DFT results

We ran SevenNet-0 (machine-learned potential) on δ-HfN (remark: without LO-TO splitting) and found that its highest-frequency Γ mode without LO–TO splitting is 346 cm-1.

We ran GW (G0W0@PBEsol) on rocksalt BaS [Fm-3m] (at 6 GPa) and found that its calculated energy gap is 3.12 eV. As measured, BaS (NaCl type, Fm-3m) at ambient pressure has a band gap of 3.81 eV (single crystal, 2 K, indirect, X conduction band to Γ valence band).

We ran r2SCAN on Co2Fe3Zr [Imm2] and found that its volume is 13.2 Å³/atom.

We ran r2SCAN on Cs9Mo6O40Re5 [P1] and found that its net spin moment is 0.00 μ_B/atom.

When ThAgHg [P63/mmc] is calculated with r2SCAN, the volume is 23.8 Å³/atom.

When Ti3PdO [Pm-3m] is calculated with r²SCAN+rVV10, the E_form is -1.42 eV per atom.

When IMg2P [R-3m] is calculated with PET-OMAD-S (machine-learned potential), the isotropic shear modulus μ (Hill approximation) is 25.23 GPa, the E_VRH is 64.09 GPa, the elastic tensor component C11 is 103.7 GPa, the elastic tensor component C12 is 28.35 GPa, the elastic tensor component C13 is 21.43 GPa and the elastic tensor component C33 is 74.94 GPa.

We ran HSE06 on AuCs3O [Pm-3m] and found that its calculated energy gap is 0.81 eV.